Simulation summary

| Compound | Symmetry | Functional | Result |
|---|---|---|---|
| C₇N₃Si₇Zr₃ | P3m1, trigonal | DFT (PBE) | volume of the unit cell 221.6 Å³; number of formula units Z 1 |
| Magnéli phase tetratitanium heptoxide | - | r2SCAN+D4 | volume of the unit cell (Z = 2) 230.3 Å³ |
| B2 SmTl | - | DFT (PBEsol) | volume of the unit cell (2 atoms) 58.13 Å³; volume per atom 29.07 Å³ |
| Li3Dy2ErS6 | C2/m | r2SCAN meta-GGA | volume of the unit cell 484.8 Å³; number of formula units Z 2 |
| Sc₂Y₃ | R-3m, rhombohedral | r2SCAN meta-GGA | volume of the unit cell (hexagonal axes, 15 atoms) 453.4 Å³ |
| U2CoBiSb3 | P-4m2 | r2SCAN+rVV10 | volume of the unit cell 176.7 Å³; number of formula units Z 1 |
| RbZr2N3 | P-3m1 | r2SCAN meta-GGA | volume of the unit cell (6 atoms) 89.10 Å³; volume per atom 14.85 Å³ |
| Al3PAsSb | P3m1 | DFT (PBEsol) | volume of the unit cell (6 atoms) 144.3 Å³ |